Simulation summary

According to MEAM (force field), PtV (#123) (+4.5% biaxial strain in the (100) plane) has a lowest zone-center optical phonon frequency (negative if imaginary) of 104.5 cm^-1.
According to HSE06, Sc4Pd3PtBi4 (P-43m) has a lowest zone-center optical phonon frequency (negative if imaginary) of 72.59 cm^-1.